DFT results

Mg6B14O26(SO4) [R3]; r2SCAN; calculated E_gap 4.52 eV